We ran r2SCAN on the (100) surface of ZrCrSi in Pnma (ending in Zr over Cr) and found that its moment within spheres of topmost atoms (Cr) is 3.38 μB.